DFT results

Formula	Space group	Theory	Remark	Net moment [μB per formula unit]
Co6BPb2	P-62m	BLYP	another spin order may be lower	6.58
lithium calcium hafnium nitride (Li2CaHf2N4)	R-3m	r²SCAN	-	0.00
manganese cobalt silicide (MnCoSi4)	P4/mmm	r²SCAN	-	0.00
cesium indium arsenide (CsInAs4)	C2	r2SCAN+rVV10	-	0.00